We ran GFN1-xTB (tight binding) on cubic GaN and found that its volume of the conventional unit cell is 103.3 Å³ and its number of atoms in the cell is 8.

When CaGeO3 wollastonite [P-1] is calculated with DFT-HSE06, the volume of the conventional unit cell (30 atoms) is 437.4 Å³.

When Co2MoMn [P4/mmm] is calculated with DFT-PBEsol, the volume of the conventional unit cell is 45.39 Å³ and the number of atoms in the cell is 4.

When GaFe2CrGe2 [Cmmm] is calculated with DFT-r2SCAN, the volume of the conventional unit cell (Z = 2) is 181.6 Å³.

When Fr2GeSe4 [C2/m] is calculated with r²SCAN+rVV10, the volume of the conventional unit cell is 1036 Å³ and the number of formula units Z is 4.

When FeNa3O4 [Pmn21] is calculated with r²SCAN+U, the volume of the conventional unit cell (16 atoms) is 228.6 Å³.

We ran r²SCAN+SOC on Zn3LiZr4 [P4/mmm] and found that its volume of the conventional unit cell (Z = 1) is 147.9 Å³.

We ran HSEsol on In3Zr5HfN3 [Cm] and found that its volume of the conventional unit cell (Z = 2) is 404.5 Å³ and its volume per atom is 16.85 Å³.

We ran GFN1-xTB (tight binding) on GeSi2 [P3m1] and found that its volume of the conventional unit cell is 136.4 Å³ and its number of atoms in the cell is 6.

When Cu7MgO8 [Cm] is calculated with SevenNet-l3i5 (machine-learned potential) (remark: doubtful: it relaxed to a cell whose proportions differ from the given one's by over 8%), the volume of the conventional unit cell (Z = 2) is 373.4 Å³.

We ran DFT-PBEsol on SrAgNiZn [R3m] and found that its volume of the conventional unit cell (hexagonal axes, 12 atoms) is 256.6 Å³.

When FeNaS2 [C2/m] is calculated with DFT-HSE06 (remark: not the ground state; doubtful: it relaxed to a cell whose proportions differ from the given one's by over 8%), the volume of the conventional unit cell is 294.6 Å³ and the number of formula units Z is 4.

When Cd3SSe2 [I-4m2] is calculated with PET-OMat-S (machine-learned potential), the volume of the conventional unit cell (12 atoms) is 343.2 Å³.

We ran DFT-PBEsol on WAs [I41md] and found that its volume of the conventional unit cell is 128.2 Å³ and its number of formula units Z is 4.

We ran DFT-r2SCAN on Rb2AlH2F3 [Cmmm] and found that its volume of the conventional unit cell (16 atoms) is 288.6 Å³.

When ThHoSbO2 [I4mm] is calculated with DFT-r2SCAN, the volume of the conventional unit cell (10 atoms) is 196.3 Å³ and the volume per atom is 19.63 Å³.

We ran PET-OMat-S (machine-learned potential) on FePdSrAs2 [F222] and found that its volume of the conventional unit cell is 401.3 Å³, its number of atoms in the cell is 20 and its volume per atom is 20.07 Å³.

When C15 ScAl2 [Fd-3m] is calculated with DFT-r2SCAN, the volume of the conventional unit cell is 431.5 Å³ and the number of atoms in the cell is 24.

When Zn3Au2Cu7 [P321] is calculated with DFT (LDA), the volume of the conventional unit cell is 149.1 Å³ and the number of atoms in the cell is 12.

When γ-P3N5 is calculated with PET-OMat-S (machine-learned potential), the volume of the conventional unit cell (Z = 2) is 154.8 Å³ and the volume per atom is 9.675 Å³.

We ran DFT (LDA) on As [P4/mmm] and found that its volume of the conventional unit cell is 19.25 Å³ and its number of atoms in the cell is 1.

We ran DFT-PBE on 2H-GaAs and found that its volume of the conventional unit cell is 95.91 Å³ and its number of formula units Z is 2.

When BiCaCsO3 [P21/m] is calculated with r²SCAN+rVV10, the volume of the conventional unit cell (Z = 2) is 263.5 Å³.

We ran r²SCANh on CdSiO3 [P21/c] and found that its volume of the conventional unit cell (Z = 12) is 758.4 Å³.